First-principles data

2H-WSe2 (P63/mmc), interstitial Ni
functional: HSE06
remark: further charges may be stable
transition level ε(0/+) measured from the VBM: 0.56 eV
transition level ε(0/+) measured down from the CBM: 0.96 eV

hexagonal La₃CuSiS₇ (P6₃), Si vacancy defect, at the chemical potential limit most favorable to the defect
functional: r²SCAN with HSE06 band edges
remark: further charges may be stable
formation energy at the VBM for charge state -4: 8.60 eV